Calculated properties

Calculations on Ga2AlNP2 [P3m1] (+3% biaxial strain in the (0001) plane, other dimensions held) with PET-OMAD-S+D3(BJ) (machine-learned potential) yield an energy relative to the unstrained structure of 20.05 meV per atom and a mean in-plane normal stress in the tension-positive convention of 6.056 GPa.
Calculations on the ScAl<sub>3</sub>(110)/YScO<sub>3</sub>(001) interface with r²SCAN+rVV10 (remark: this method failed a lab check: work of separation) yield a W<sub>sep</sub> of 2.13 J m⁻².
With r²SCAN+U, we obtain for orthorhombic FeZrF<sub>6</sub> [Immm] an antiferromagnetic transition temperature of 1.8 K, a mean-field transition temperature T<sub>MF</sub> of 4.0 K and a Curie-Weiss temperature θ<sub>CW</sub> of -5.0 K.
Calculations on orthorhombic RbBa<sub>2</sub>PuBr<sub>8</sub> [Pmmm] with r²SCAN+rVV10 yield a mean atomic volume of 36 Å³ per atom.
Calculations on tetragonal Zr<sub>6</sub>Zn<sub>2</sub>AlIn<sub>3</sub> [I4mm] (on the lattice of Ti6Zn2AlIn3) with DFT (PBEsol) yield a minimum optical phonon frequency ω<sub>min</sub> at the Γ point (imaginary modes negative) of 98.43 cm^-1.
With hybrid DFT (HSE06), we obtain for hexagonal Sc<sub>3</sub>Al<sub>4</sub>Ge<sub>2</sub> [P-62m] (remark: doubtful: it includes the strain energy of another functional's geometry) an enthalpy of formation of -0.6 eV per atom.
With r²SCAN+rVV10, we obtain for tetragonal Y<sub>4</sub>AsTe<sub>3</sub> [I4/mmm] a N_4d(E<sub>F</sub>) of Y in states/(eV·Y atom) of 0.70, a N_4s(E<sub>F</sub>) of As in states/(eV·As atom) of 0.003, a N_4p(E<sub>F</sub>) of As in states/(eV·As atom) of 0.066, a N_5s(E<sub>F</sub>) of Te in states/(eV·Te atom) of 0.006 and a N_5p(E<sub>F</sub>) of Te in states/(eV·Te atom) of 0.063.
Calculations on tetragonal Hf<sub>2</sub>TaPt<sub>9</sub> [P4/mmm] with DFT (r2SCAN) yield a dip position in the reflection spectrum of 540 nm and a reflectivity at the dip of 52 %.